Simulation summary

crystal	symmetry	functional	result
CrAg3Se4	P-43m	PET-OMat-S (machine-learned potential)	unit-cell volume (8 atoms) 244.5 Å³
O7 Sr2 Ta2	Cmc21	r2SCAN+rVV10	conventional cell volume (Z = 4) 609.0 Å³
AgPN2	I-42d	HSE06	volume of the unit cell (Z = 4) 176.0 Å³
O6 Pb2 Sn1 Ti1	Amm2	PBE	volume of the unit cell 277.9 Å³; number of atoms in the cell 20; volume per atom 13.89 Å³
Tl2HfF6	P-3m1	r2SCAN+rVV10	unit-cell volume (9 atoms) 149.3 Å³
Co1 O12 Y6	R-3	r2SCAN	cell volume (hexagonal axes) 745.9 Å³; number of atoms in the cell 57; volume per atom 13.09 Å³
Ba1 Pd2 Sb2	P4/nmm	r2SCAN	unit-cell volume 245.6 Å³; number of atoms in the cell 10
Fe6PtPdNi2	P4mm	PBEsol	cell volume (10 atoms) 119.9 Å³
Ca8 Cu1 Pt2	Cm	r2SCAN	unit-cell volume 671.7 Å³; number of formula units Z 2
Mg1 O2 Zn1	I-42d	r2SCAN	unit cell volume 189.0 Å³; number of formula units Z 4
Co2 Hf1 Si1	Fm-3m	r2SCAN	volume of the conventional unit cell (16 atoms) 206.6 Å³
As2 Ge2 O2 Zn3	I4/mmm	SevenNet-0 (machine-learned potential)	volume of the unit cell 295.1 Å³; number of atoms in the cell 18
Hg1 Mg2 Se1 Te3 Zn1	Pm	PBE+D3(BJ)	unit cell volume 242.3 Å³; number of atoms in the cell 8
Br1 F1 N2 Sr4	R-3m	HSE06	unit cell volume (hexagonal axes) 521.8 Å³; number of formula units Z 3
Al5 Ir1 Mg1	P4/mmm	r2SCAN	unit cell volume (7 atoms) 118.6 Å³; volume per atom 16.94 Å³
Ge2 P3 Sb1 Zn2	C2	r2SCAN	volume of the unit cell 348.8 Å³; number of formula units Z 2
ilmenite FeTiO3	-	BLYP	cell volume V (hexagonal axes) 325.2 Å³; number of atoms in the cell 30
Nb3Cr	P63/mmc	r2SCAN	volume of the conventional unit cell 405.7 Å³; number of formula units Z 6
As1 Ge1 P1 Zn1	Cm	SG4	unit cell volume 168.2 Å³; number of formula units Z 2
LaF2I	R-3m	r2SCAN+D3(BJ)	unit cell volume (hexagonal axes, 24 atoms) 533.4 Å³; volume per atom 22.23 Å³
In1 Mn1 Ni1 Sn1	F-43m	PBE	unit cell volume (16 atoms) 292.2 Å³
BePbSn2As4	I-4	PET-MAD-S 1.6 (machine-learned potential)	unit cell volume (Z = 2) 439.7 Å³
Au2CrO2	P-3m1	r2SCAN	unit cell volume 65.39 Å³; number of atoms in the cell 5; volume per atom 13.08 Å³
Hf5Ti2Sn2N6	P-6m2	r2SCAN	unit cell volume 199.9 Å³; number of atoms in the cell 15